DFT results

r²SCAN gives intermetallic SrY<sub>3</sub>Fe [Pm-3m, #221] a volume of the conventional unit cell of 163.4 Å³, a number of formula units Z of 1 and a volume per atom of 32.69 Å³. DFT-LDA predicts that CdTiPAs [R3m] has a volume of the conventional unit cell (hexagonal axes) of 281.9 Å³ and a number of formula units Z of 3. GGA-PBEsol predicts that the strontium scandium hafnium oxide Sr<sub>3</sub>Sc<sub>2</sub>HfO<sub>9</sub> [P-3m1, #164] has a volume of the conventional unit cell of 205.2 Å³, a number of formula units Z of 1 and a volume per atom of 13.68 Å³. GGA-PBEsol gives the scandium aluminum oxide Sc<sub>3</sub>AlO<sub>6</sub> [R3, #146] a volume of the conventional unit cell (hexagonal axes, Z = 3) of 320.9 Å³. r2SCAN+rVV10 gives orpiment (As<sub>2</sub>S<sub>3</sub>) [P2<sub>1</sub>/c, #14] a volume of the conventional unit cell of 472.2 Å³ and a number of atoms in the cell of 20. HISS predicts that Zr4Ti4SiGe3 [I4mm] has a volume of the conventional unit cell of 426.8 Å³ and a number of formula units Z of 2. r2SCAN+rVV10 gives Ba3Al2Si2 [Immm] a volume of the conventional unit cell of 436.8 Å³ and a number of formula units Z of 2. r²SCAN predicts that Y<sub>2</sub>Ru<sub>5</sub>GeSi<sub>2</sub> [P4/mbm, #127] has a volume of the conventional unit cell (Z = 2) of 313.8 Å³ and a volume per atom of 15.69 Å³. OFR2 gives Al<sub>6</sub>NP<sub>4</sub>As [P3m1, #156] a volume of the conventional unit cell (Z = 1) of 228.2 Å³ and a volume per atom of 19.01 Å³. HSE predicts that Na<sub>4</sub>Cd<sub>2</sub>As<sub>2</sub>O [I4/mmm, #139] has a volume of the conventional unit cell (18 atoms) of 371.0 Å³. r²SCAN gives the barium lanthanum cobalt oxide BaLa<sub>2</sub>CoO<sub>5</sub> [I4/mcm, #140] a volume of the conventional unit cell of 551.9 Å³ and a number of formula units Z of 4. r2SCAN+D3(BJ) predicts that As<sub>9</sub>Se<sub>2</sub>S<sub>4</sub> [P-1, #2] (remark: doubtful: the cells may differ in a second way, such as a distortion that only some of them made, so their differences needn't come from the stated change) has a volume of the conventional unit cell (Z = 1) of 317.1 Å³. PET-OMat-S (machine-learned potential) gives Ga2SSe2TeZn [P1] a volume of the conventional unit cell of 181.4 Å³ and a number of formula units Z of 1. DFT-LDA gives the indium lead sulfide InPbS [R-3m, #166] a volume of the conventional unit cell (hexagonal axes) of 487.0 Å³, a number of atoms in the cell of 18 and a volume per atom of 27.06 Å³. r2SCAN+D3(BJ) predicts that C<sub>6</sub>Cl<sub>2</sub>P<sub>2</sub>S<sub>4</sub> [P2<sub>1</sub>/c, #14] has a volume of the conventional unit cell of 560.2 Å³, a number of formula units Z of 2 and a volume per atom of 20.01 Å³. DFT-LDA predicts that hcp Zn has a volume of the conventional unit cell (2 atoms) of 27.23 Å³.